Simulation summary

DD-RSH-CAM gives a native germanium interstitial in cristobalite-like GeSe2 [#122] (remark: further charges may be stable) a transition level above valence band (+2/0) of 1.58 eV, a transition level below conduction band (+2/0) of 1.42 eV, a transition level above valence band (0/-2) of 2.26 eV and a transition level below conduction band (0/-2) of 0.74 eV.
TM gives Zr2Sn2PtS10 [#164] (remark: doubtful: it includes the strain energy of another functional's geometry) a formation energy of -1.0 eV per atom.